- HfZrO4 (space group Pmma, #51): r2SCAN volume of the unit cell (12 atoms) 170.2 Å³
- Al2B2N3Sb (space group P-6m2, #187): rev-vdW-DF2 volume of the unit cell (8 atoms) 114.6 Å³
- Y6Al2C (space group Fm-3m, #225): PBEsol volume of the unit cell 881.2 Å³, number of atoms in the cell 36
- IrCoNiSi6 (space group P3m1, #156): PBEsol volume of the unit cell (9 atoms) 122.1 Å³
- GaAlN2 (space group P3m1): PET-MAD-S 1.6 (machine-learned potential) volume of the unit cell 43.62 Å³, number of formula units Z 1, volume per atom 10.90 Å³
- KLi2Bi (space group Pmmn): PBE volume of the unit cell (8 atoms) 237.8 Å³
- Ca3Cu2O4Cl2 (space group I4/mmm, #139): PBE volume of the unit cell 331.5 Å³, number of formula units Z 2, volume per atom 15.07 Å³
- Cr2CoNi5 (space group I4/mmm, #139): PBEsol (remark: doubtful) volume of the unit cell 169.9 Å³, number of formula units Z 2
- Na5Ag2F8 (space group Cmmm, #65): r2SCAN volume of the unit cell (Z = 2) 405.3 Å³
- Li2AuGe (space group F-43m, #216): r2SCAN volume of the unit cell 236.0 Å³, number of atoms in the cell 16, volume per atom 14.75 Å³
- Al3NPAs (space group P3m1, #156): r2SCAN volume of the unit cell 105.4 Å³, number of atoms in the cell 6
- KNa2BiBr6 (space group R3, #146): PBEsol volume of the unit cell (hexagonal axes) 1000 Å³, number of atoms in the cell 30
- NaAsTi2O6 (space group C2/m, #12): r2SCAN volume of the unit cell 266.9 Å³, number of atoms in the cell 20
- Ba6MgZn2In3 (space group Immm, #71): r2SCAN volume of the unit cell (Z = 2) 900.9 Å³, volume per atom 37.54 Å³
- NiWO4 (space group P2/c, #13): r2SCAN (remark: not the ground state) volume of the unit cell (Z = 2) 127.2 Å³
- LiAlSe2 (space group I4/mcm, #140): PET-OMAD-S (machine-learned potential) volume of the unit cell 326.4 Å³, number of atoms in the cell 16
- La2Ni (space group C2/m, #12): PET-OMat-S (machine-learned potential) volume of the unit cell (12 atoms) 332.3 Å³, volume per atom 27.69 Å³
- Ca2H3AsO6 (space group P-62m, #189): r2SCAN volume of the unit cell (12 atoms) 130.2 Å³
- La2MnO2 (space group I4/mmm): PBEsol (remark: not the ground state) volume of the unit cell (10 atoms) 218.4 Å³, volume per atom 21.84 Å³
- Cs2CuNbS4 (space group Imm2, #44): r2SCAN volume of the unit cell 497.1 Å³, number of formula units Z 2
- Al2GaPO7 (space group Cm): r2SCAN+D4 volume of the unit cell (Z = 2) 227.7 Å³
- Ni2SnO4 (space group Fd-3m, #227): HSE06 (remark: not the ground state) volume of the unit cell 621.9 Å³, number of formula units Z 8
- K3TlNp2Se6 (space group C2/m, #12): r2SCAN+rVV10 volume of the unit cell (Z = 2) 732.5 Å³
- Ba23PdMo8O48 (space group P4/m, #83): r2SCANh volume of the unit cell (80 atoms) 1302 Å³